When ThSb2 (Fe2As type, P4/nmm, Z = 2) is measured, the volume of the conventional unit cell is 173.5 Å³.